First-principles data

1. intermetallic Pt12AgGa3 in P4/mmm, tetragonal: r2SCAN maximum ρλ over the transport axes 15.0 ×10⁻¹⁶ Ω m²
2. Cs3Pb2CeSe6 in C2/m: r²SCAN+rVV10 maximum ρλ over the transport axes 434 ×10⁻¹⁶ Ω m²
3. intermetallic Co3Ir in P6_3/mmc, hexagonal: r2SCAN maximum ρλ over the transport axes 10.4 ×10⁻¹⁶ Ω m², charge-current spin polarization Pj 29 %
4. La2AgAuGe2 in P3m1: r2SCAN maximum ρλ over the transport axes 481 ×10⁻¹⁶ Ω m²
5. intermetallic Pt2GaBi in P2_1/m, monoclinic: r2SCAN maximum ρλ over the transport axes 19.5 ×10⁻¹⁶ Ω m²
6. MoFe2ZnN in P4/mmm: r2SCAN maximum ρλ over the transport axes 20.1 ×10⁻¹⁶ Ω m²
7. Sn2SbSe6 in C2/m, monoclinic: r²SCAN+rVV10 maximum ρλ over the transport axes 209 ×10⁻¹⁶ Ω m²
8. intermetallic Co3RhPt4 in Pmma, orthorhombic: r2SCAN maximum ρλ over the transport axes 15.8 ×10⁻¹⁶ Ω m², charge-current spin polarization Pj 33 %
9. cobalt silicide (CoSi4) in P3_121, trigonal: r2SCAN maximum ρλ over the transport axes 32.5 ×10⁻¹⁶ Ω m²
10. intermetallic Ti4Ru5Zn in P4/mmm, tetragonal: r2SCAN maximum ρλ over the transport axes 13.6 ×10⁻¹⁶ Ω m²
11. La2RuIrB2N2 in P-4m2, tetragonal: r2SCAN maximum ρλ over the transport axes 62.1 ×10⁻¹⁶ Ω m²
12. yttrium cobalt germanide (YCoGe3) in I4mm, tetragonal: r2SCAN maximum ρλ over the transport axes 23.4 ×10⁻¹⁶ Ω m²